Q: What does r²SCAN give for NbMoC2 (P-6m2, No. 187)?
A: The volume of the unit cell (Z = 1) is 43.71 Å³.

Task: estimate the r²SCAN+U+rVV10 result for Mn2I5Cl (Pm).
Answer: volume of the unit cell 271.8 Å³, number of formula units Z 1 and volume per atom 33.98 Å³

Task: estimate the HSE result for YGa2 (P6/mmm, No. 191).
Answer: volume of the unit cell 62.98 Å³ and number of formula units Z 1

Q: What does PET-OMAD-S (machine-learned potential) give for Zr2Hf2Ge3 (C2/m, No. 12)?
A: The volume of the unit cell (Z = 2) is 292.7 Å³ and the volume per atom is 20.91 Å³.

Task: estimate the r²SCAN result for In4P3Sb (Cm).
Answer: volume of the unit cell 446.5 Å³, number of atoms in the cell 16 and volume per atom 27.91 Å³

Q: What does r²SCAN give for NbPd2 (Immm, No. 71)?
A: The volume of the unit cell (6 atoms) is 93.60 Å³ and the volume per atom is 15.60 Å³.

Q: What does vdW-DF-cx give for černýite (Cu2CdSnS4)?
A: The volume of the unit cell (Z = 2) is 339.4 Å³.

Q: What does r²SCAN+rVV10 give for MgZnSe2 (Pna2_1, No. 33)?
A: The volume of the unit cell is 387.8 Å³, the number of formula units Z is 4 and the volume per atom is 24.24 Å³.

Task: estimate the r²SCAN result for TiPdAu2 (Pmmn, No. 59).
Answer: volume of the unit cell 129.2 Å³ and number of atoms in the cell 8

Q: What does r²SCAN give for PdBr2 (Pnma, No. 62)?
A: The volume of the unit cell (12 atoms) is 351.5 Å³ and the volume per atom is 29.29 Å³.

Q: What does r²SCAN+D3(BJ) give for FrPdO2 (Cmcm, No. 63)?
A: The volume of the unit cell is 395.1 Å³ and the number of formula units Z is 4.

Task: estimate the r²SCAN+D4 result for ordered Mg0.25Zn1.75Si (P-43m, No. 215).
Answer: volume of the unit cell 202.2 Å³ and number of atoms in the cell 12

Task: estimate the r²SCAN+rVV10 result for PdTeS (Pca2_1, No. 29).
Answer: volume of the unit cell (Z = 4) 277.0 Å³

Q: What does GGA-PBEsol give for cuprite Cu2O?
A: The volume of the unit cell is 75.29 Å³, the number of atoms in the cell is 6 and the volume per atom is 12.55 Å³.

Q: What does r²SCAN give for Ba3Sn2S7 (I4/mmm)?
A: The volume of the unit cell (24 atoms) is 644.9 Å³ and the volume per atom is 26.87 Å³.

Task: estimate the rev-vdW-DF2 result for PS2 (C2, No. 5) (remark: doubtful: it relaxed to a cell whose proportions differ from the given one's by over 8%).
Answer: volume of the unit cell 531.9 Å³ and number of formula units Z 8

Q: What does PBE0 give for Na2ZnGe2Se6 (I4/mcm, No. 140)?
A: The volume of the unit cell (Z = 4) is 1187 Å³.

Q: What does rVV10 give for MoPtSe4 (P2/m, No. 10)?
A: The volume of the unit cell is 134.4 Å³, the number of formula units Z is 1 and the volume per atom is 22.39 Å³.

Task: estimate the CAM-B3LYP result for GeSe2 (I-42d, No. 122).
Answer: volume of the unit cell (12 atoms) 353.7 Å³ and volume per atom 29.48 Å³

Q: What does rMS-RPBEl give for In3AlN3Sb (P3m1, No. 156)?
A: The volume of the unit cell (8 atoms) is 149.6 Å³.

Q: What does MACE-MPA-0+D3(BJ) (machine-learned potential) give for ZrSnO4 (P-421m)?
A: The volume of the unit cell (12 atoms) is 153.5 Å³.

Q: What does GGA-PBEsol give for Cs2SnCl5Br (I4mm, No. 107)?
A: The volume of the unit cell (18 atoms) is 570.1 Å³ and the volume per atom is 31.67 Å³.

Q: What does r²SCAN give for Cs2KIrF6 (Fm-3m, No. 225)?
A: The volume of the unit cell is 753.6 Å³, the number of formula units Z is 4 and the volume per atom is 18.84 Å³.

Task: estimate the MACE-MPA-0 (machine-learned potential) result for CoPt7Si2 (I4/mmm).
Answer: volume of the unit cell 306.3 Å³, number of formula units Z 2 and volume per atom 15.32 Å³

Q: What does HSE give for YMg5Al9C10 (P1, No. 1)?
A: The volume of the unit cell is 295.8 Å³ and the number of atoms in the cell is 25.

Q: What does PET-MAD-S 1.6 (machine-learned potential) give for CdCN2 (R-3m, No. 166)?
A: The volume of the unit cell (hexagonal axes, Z = 3) is 158.2 Å³ and the volume per atom is 13.19 Å³.

Q: What does GFN1-xTB (tight binding) give for ordered Sn0.125Si0.875 (I-42m, No. 121)?
A: The volume of the unit cell (16 atoms) is 366.7 Å³.

Task: estimate the SevenNet-l3i5 (machine-learned potential) result for NaInAs2O7 (C2, No. 5).
Answer: volume of the unit cell 306.8 Å³ and number of formula units Z 2

Q: What does GGA-PBEsol give for Na2BaSrAs2 (P-4m2, No. 115)?
A: The volume of the unit cell is 192.8 Å³ and the number of formula units Z is 1.

Task: estimate the r²SCAN result for MnCu (Pmna, No. 53).
Answer: volume of the unit cell 103.1 Å³, number of formula units Z 4 and volume per atom 12.89 Å³

Task: estimate the LDA result for Hg2GeSe4 (I-4, No. 82).
Answer: volume of the unit cell 352.5 Å³ and number of atoms in the cell 14

Q: What does r²SCAN+rVV10 give for Pd4S (I4_1/amd, No. 141)?
A: The volume of the unit cell is 310.2 Å³, the number of atoms in the cell is 20 and the volume per atom is 15.51 Å³.